Computed values

Compound; Symmetry; System; Theory; Remark; Result
Cl₂H₆MgN₂; C2/m, no. 12; Mn at the Mg position (MnMg); r2SCAN+rVV10 with HSE06 band edges; The perfect crystal gains by a distortion that a defect or a carrier set off in another calculation, so it is probably unstable at 0 K, and these numbers are for the undistorted form; "double donor level (2+/+) above E_v 0.17 eV; double donor level (2+/+) below E_c 6.20 eV; donor level (+/0) above E_v 1.91 eV; donor level (+/0) below E_c 4.46 eV"
Ta2AlC on AlSb(110); -; -; r2SCAN with HSE06 band edges; this method failed its lab check; "barrier height Φ_Bn 0.69 eV; barrier height Φ_Bp 0.88 eV"
orthorhombic Cu₃Sn (001) deposited on cubic MgPd (110); -; -; r2SCAN+rVV10; -; "separation work 2.22 J/m^2; minimum interfacial distance 2.56 Å; contact potential V_c 0.46 eV"
Cd₃S₃Te₂Zn₂; I4̄m2, no. 119; (100)-oriented surface, thickness t = 6.3 Å; HSE06 hybrid DFT; -; surface EA 3.75 eV
CaCd₂Rb₂S₄; C2/m, no. 12; -; r2SCAN+rVV10; -; formation energy from the elements -1.39 eV/atom
FeB-type NiY; -; -; r2SCAN meta-GGA; -; "imaginary part of the dielectric constant due to interband transitions at 3 eV 11; imaginary part of the dielectric constant due to interband transitions at 5 eV 4.9"
As₂GeZn; R3m, no. 160; -; r2SCAN meta-GGA; -; "imaginary part of the dielectric constant due to interband transitions at 3 eV 9.7; imaginary part of the dielectric constant due to interband transitions at 5 eV 17"
InGa3N4; Cm; V on Ga's site, site 2a at 0.5 0 0.5, in equilibrium with the phases into which the crystal would decompose; r2SCAN with HSE06 band edges; -; "formation energy in the +2 charge state with the Fermi level at the valence band maximum -1.93 eV; formation energy in the +1 charge state with the Fermi level at the valence band maximum -0.68 eV; formation energy in the 0 charge state with the Fermi level at the valence band maximum 1.28 eV"
ClInO₄Sb₂; P4/mmm, no. 123; -; r2SCAN shifted to the HSE06 gap; -; "calculated optical absorption onset relative to E_g 0.74 eV; photon energy at which the direct absorption coefficient reaches 10 μm⁻¹ 4.20 eV; direct absorption coefficient at 589 nm 0.00 per μm; ideal solar cell efficiency η (thickness L = 0.5 μm, direct absorption) 5.3 %"
PPtRu; F4̄3m, no. 216; -; PBEsol+DMFT; -; "maximum PM-phase persistent d-shell moment 0.057 μ_B; maximum instantaneous local moment of a d shell 1.459 μ_B; mass enhancement m*/m 1.107"
AcTaO4; I41/a; -; HSE06 hybrid DFT; -; calculated energy gap 6.57 eV
chalcopyrite As₂BeSi; -; Cr at the Be position (CrBe), at the chemical potential limit most favorable to the defect; r2SCAN with HSE06 band edges; -; "formation energy in the +2 charge state with the Fermi level at the valence band maximum 1.14 eV; formation energy in the +1 charge state with the Fermi level at the valence band maximum 1.01 eV; formation energy in the 0 charge state with the Fermi level at the valence band maximum 1.50 eV; formation energy in the -1 charge state with the Fermi level at the valence band maximum 2.76 eV"